Computed values

Q: What does rVV10 give for Ni$_{5}$SbTe$_{2}$ (I4/mmm)?
A: The volume of the conventional unit cell (16 atoms) is 284.8 Å³.

Q: What does r2SCAN+rVV10 give for PbC$_{6}$ClF (P1)?
A: The unit cell volume is 254.2 Å³ and the number of formula units Z is 2.

Q: What does DFT (PBEsol) give for Zn$_{2}$Sc$_{3}$AlO$_{8}$ (zinc scandium aluminum oxide) (R-3m)?
A: The volume of the unit cell (hexagonal axes) is 471.6 Å³ and the number of formula units Z is 3.

Q: What does r2SCAN meta-GGA give for AgCa2GaTe4 (I-42m)?
A: The unit-cell volume is 597.7 Å³ and the number of atoms in the cell is 16.

Task: estimate the r2SCAN meta-GGA result for La$_{3}$GeS$_{2}$ (Immm).
Answer: cell volume (12 atoms) 330.0 Å³ and volume per atom 27.50 Å³

Q: What does DFT (PBEsol) give for Co$_{8}$Mn$_{4}$Ge$_{3}$Si (R-3m)?
A: The volume of the conventional unit cell (hexagonal axes, 48 atoms) is 535.5 Å³.

Task: estimate the r2SCAN meta-GGA result for intermetallic YCoGa (P-62m).
Answer: volume of the unit cell 160.3 Å³ and number of formula units Z 3

Task: estimate the r2SCAN meta-GGA result for Sr$_{2}$IrAuC (strontium iridium gold carbide) (P4/mmm).
Answer: volume of the unit cell 115.5 Å³ and number of formula units Z 1